First-principles data

r2SCAN+rVV10 run on Au(111) on Nb2C(01−11) (anti-CdI2 structure) finished: work of separation = 2.98 J/m², work of adhesion (at most twice the metal's surface energy) = 2.45 J/m², contact angle = 0 degrees, spacing = 2.17 Å
r2SCAN+U shifted to the HSE06 gap run on CrMnCoO4 in P4_122 finished: calculated onset above band gap = 0.48 eV, onset of direct absorption at 10 per μm = 3.29 eV, direct absorption at 589 nm = 0.58 per μm, efficiency of an ideal solar cell 0.5 μm thick by direct absorption = 15.9 %